Calculated properties

We ran DFT-HSE06 on ScPd6In2 in P-62m and found that its formation energy is -0.77 eV per atom. We ran r2SCAN + spin-orbit coupling on holes in Ga2SbAs in I-42d (remark: The undoped crystal's own electrons and holes change the coefficient by 10 μV/K or more up to 10¹⁸ per cm³ at 900 K, and the second set's often at heavier doping and lower temperature too. Those values hang on the gap, and on giving electrons and holes the same relaxation time. r2SCAN usually makes a gap too narrow. HSE06 gives these bands a gap of 0.97 eV) and found that its Seebeck coefficient at 600 K (doping 1e+18 per cm³) is 511 μV/K, its Seebeck coefficient at 600 K (doping 1e+19 per cm³) is 320 μV/K, its Seebeck coefficient at 600 K (doping 1e+20 per cm³) is 152 μV/K and its Seebeck coefficient at 600 K (doping 1e+21 per cm³) is 61 μV/K.